{"formula": "ordered Sc0.5Al0.5N", "sg": "C2/m", "xc": "r²SCAN", "average Al-site bond length (6 nearest neighbors) [Å]": 2.113}